## rhombohedral CdSeTeZn (space group R3m)
HSE06+D3 results
conventional cell volume (hexagonal axes): 331.1 Å³
number of formula units Z: 3
volume per atom: 27.59 Å³